Crystal, Space group, Theory, Result
Ca3Ga3O14Sn2V, #150, r2SCAN, unit cell volume 297.9 Å³; number of atoms in the cell 23
Sb2SnTe4, #166, LDA, unit cell volume (hexagonal axes) 653.2 Å³; number of atoms in the cell 21; volume per atom 31.10 Å³
GaMgRhTi, #216, r2SCAN, unit cell volume (16 atoms) 238.6 Å³; volume per atom 14.91 Å³
CdPd5As, P4/mmm, HSE06, unit cell volume (Z = 1) 112.7 Å³; volume per atom 16.11 Å³